Computed values

When a two-dimensional (2D) nanosheet of orthorhombic AgS2 (Fmmm) (2 ML) is calculated with rVV10, the energy of cleavage is 0.43 J/m2. We ran r2SCAN with HSE06 band edges on the Ge vacancy in tetragonal SrGe2P2 (P4_2mc) (Wyckoff position 4e (0.33, 0.5, 0.37), at the chemical potential limit most favorable to the defect) (remark: further charges may be stable) and found that its defect formation energy of the +2 charge state for EF at the valence band edge is 1.07 eV, its defect formation energy of the +1 charge state for EF at the valence band edge is 1.10 eV, its defect formation energy of the 0 charge state for EF at the valence band edge is 1.27 eV, its defect formation energy of the -2 charge state for EF at the valence band edge is 3.82 eV, its defect formation energy of the -3 charge state for EF at the valence band edge is 4.73 eV and its defect formation energy of the -4 charge state for EF at the valence band edge is 5.63 eV. We ran PBEsol on trigonal Hf2Ta3MoC6 (P-3m1) and found that its formation energy from the elements is -0.69 eV/atom. When hexagonal CdB4N4 (P-6m2) is calculated with r2SCAN, the lowest plasma energy Ep over electric-field directions is 0.13 eV, the second-largest principal plasma energy ħω_p as a fraction of the largest is 1, the fraction of incident solar radiation absorbed by a flat surface is 65 %, the visible light transmittance of a film 10 nm thick is 67 %, the Q_LSP (−ε′/ε″) at 633 nm is 0.15 and the reflectivity at 633 nm is 40 %. When monoclinic Na3CrMo2O6 (C2/m) is calculated with PBEsol (remark: not the ground state), the bulk modulus is 145 GPa. When La_{i} migration in zinc-blende gallium antimonide (q=+3) is calculated with RPA+ on HSE06's orbitals, the three-dimensional diffusion barrier is 1.89 eV. We ran r2SCAN on monoclinic calcium pyroborate (P2_1/c) and found that its rms atomic displacement of calcium per Cartesian direction at 298 K is 0.083 Å, its rms atomic displacement of boron per Cartesian direction at 298 K is 0.081 Å and its rms atomic displacement of oxygen per Cartesian direction at 298 K is 0.096 Å. When hexagonal Ca2MgZn3 (P6_3/mmc) is calculated with r2SCAN, the formation energy from the elements is -0.23 eV/atom. We ran r2SCAN on orthorhombic CaTi2O4 (Pnma) and found that its T_MFA is 364 K, its Weiss temperature θW is -175 K and its maximum spin-wave velocity is 85 km s⁻¹. When rhombohedral CrHf3Te8 (R-3m) is calculated with r2SCAN+rVV10, the maximum sphere-projected spin moment is 3.10 μB. We ran r2SCAN on trigonal NaNpTiO6 (P-31c) and found that its E_hull is 99 meV per atom, its atomization energy per atom is 5.77 eV/atom, its ρ_calc is 5.47 g cm⁻³ and its formation energy with SOC is -2.792 eV/atom. We ran r2SCAN on BaPd4SnAs2 (P4/mmm) and found that its ħω_p is 4.29 eV, its vF,rms is 5.48 ×10⁵ m/s, its ρ·λ is 15.3 ×10⁻¹⁶ Ω m², its ωp,min is 3.40 eV, its largest principal value of ωp is 4.67 eV and its electrical resistivity times electron mean free path (ρ·λ) for transport along the best axis is 13.0 ×10⁻¹⁶ Ω m².